{"formula": "MoCuTeO6", "sg": "P2_12_12, No. 18", "xc": "r2SCAN+rVV10", "vibrational entropy (50 K) [J/(mol K)]": 16.2, "vibrational entropy (100 K) [J/(mol K)]": 54.0, "vibrational entropy (200 K) [J/(mol K)]": 130.5, "vibrational entropy (298 K) [J/(mol K)]": 192.6, "vibrational entropy (600 K) [J/(mol K)]": 325.8, "vibrational entropy (1000 K) [J/(mol K)]": 434.7}
{"formula": "HoSF", "sg": "P4/nmm, No. 129", "xc": "DFT-r2SCAN", "vibrational entropy (50 K) [J/(mol K)]": 6.0, "vibrational entropy (100 K) [J/(mol K)]": 22.8, "vibrational entropy (200 K) [J/(mol K)]": 56.7, "vibrational entropy (298 K) [J/(mol K)]": 82.2, "vibrational entropy (600 K) [J/(mol K)]": 131.4, "vibrational entropy (1000 K) [J/(mol K)]": 168.9}
{"formula": "CsC4O2N2H3S", "sg": "C2/m, No. 12", "xc": "DFT-r2SCAN", "vibrational entropy (50 K) [J/(mol K)]": 39, "vibrational entropy (100 K) [J/(mol K)]": 86, "vibrational entropy (200 K) [J/(mol K)]": 156, "vibrational entropy (298 K) [J/(mol K)]": 211, "vibrational entropy (600 K) [J/(mol K)]": 343, "vibrational entropy (1000 K) [J/(mol K)]": 472}
{"formula": "NbLi5O5", "sg": "C2/c, No. 15", "xc": "DFT-r2SCAN", "vibrational entropy (50 K) [J/(mol K)]": 6, "vibrational entropy (100 K) [J/(mol K)]": 30, "vibrational entropy (200 K) [J/(mol K)]": 101, "vibrational entropy (298 K) [J/(mol K)]": 172, "vibrational entropy (600 K) [J/(mol K)]": 332, "vibrational entropy (1000 K) [J/(mol K)]": 465}
{"formula": "delafossite FeCuO2", "sg": "R-3m, No. 166", "xc": "r2SCAN+U", "vibrational entropy (50 K) [J/(mol K)]": 8.0, "vibrational entropy (100 K) [J/(mol K)]": 25.2, "vibrational entropy (200 K) [J/(mol K)]": 59.2, "vibrational entropy (298 K) [J/(mol K)]": 88.0, "vibrational entropy (600 K) [J/(mol K)]": 148.8, "vibrational entropy (1000 K) [J/(mol K)]": 198.0, "experiment": "standard entropy 88.6 J/(mol K)"}
{"formula": "TiOBr", "sg": "Pmmn, No. 59", "xc": "r2SCAN+U+rVV10", "vibrational entropy (50 K) [J/(mol K)]": 9.0, "vibrational entropy (100 K) [J/(mol K)]": 25.5, "vibrational entropy (200 K) [J/(mol K)]": 56.1, "vibrational entropy (298 K) [J/(mol K)]": 79.5, "vibrational entropy (600 K) [J/(mol K)]": 127.2, "vibrational entropy (1000 K) [J/(mol K)]": 164.4}
{"formula": "MgHgSeS", "sg": "R3m", "xc": "r2SCAN+rVV10", "vibrational entropy (50 K) [J/(mol K)]": 35.2, "vibrational entropy (100 K) [J/(mol K)]": 68.0, "vibrational entropy (200 K) [J/(mol K)]": 120.0, "vibrational entropy (298 K) [J/(mol K)]": 155.6, "vibrational entropy (600 K) [J/(mol K)]": 222.8, "vibrational entropy (1000 K) [J/(mol K)]": 273.2}
{"formula": "SnH5C2PO3", "sg": "Cc, No. 9", "xc": "r2SCAN+rVV10", "vibrational entropy (50 K) [J/(mol K)]": 23, "vibrational entropy (100 K) [J/(mol K)]": 59, "vibrational entropy (200 K) [J/(mol K)]": 121, "vibrational entropy (298 K) [J/(mol K)]": 172, "vibrational entropy (600 K) [J/(mol K)]": 292, "vibrational entropy (1000 K) [J/(mol K)]": 406}
{"formula": "RbSbBrF3", "sg": "P-1, No. 2", "xc": "DFT-r2SCAN", "vibrational entropy (50 K) [J/(mol K)]": 44.4, "vibrational entropy (100 K) [J/(mol K)]": 99.6, "vibrational entropy (200 K) [J/(mol K)]": 177.0, "vibrational entropy (298 K) [J/(mol K)]": 229.2, "vibrational entropy (600 K) [J/(mol K)]": 328.2, "vibrational entropy (1000 K) [J/(mol K)]": 403.2}
{"formula": "CrTlP2O7", "sg": "P2_1/c, No. 14", "xc": "r2SCAN+U", "vibrational entropy (50 K) [J/(mol K)]": 26, "vibrational entropy (100 K) [J/(mol K)]": 66, "vibrational entropy (200 K) [J/(mol K)]": 142, "vibrational entropy (298 K) [J/(mol K)]": 207, "vibrational entropy (600 K) [J/(mol K)]": 354, "vibrational entropy (1000 K) [J/(mol K)]": 482}
{"formula": "ErNa3Cl6", "sg": "P2_1/c, No. 14", "xc": "r2SCAN+rVV10", "vibrational entropy (50 K) [J/(mol K)]": 56, "vibrational entropy (100 K) [J/(mol K)]": 149, "vibrational entropy (200 K) [J/(mol K)]": 289, "vibrational entropy (298 K) [J/(mol K)]": 382, "vibrational entropy (600 K) [J/(mol K)]": 551, "vibrational entropy (1000 K) [J/(mol K)]": 678}
{"formula": "ErAl3B4O12", "sg": "R32, No. 155", "xc": "DFT-r2SCAN", "vibrational entropy (50 K) [J/(mol K)]": 10, "vibrational entropy (100 K) [J/(mol K)]": 42, "vibrational entropy (200 K) [J/(mol K)]": 136, "vibrational entropy (298 K) [J/(mol K)]": 236, "vibrational entropy (600 K) [J/(mol K)]": 484, "vibrational entropy (1000 K) [J/(mol K)]": 708}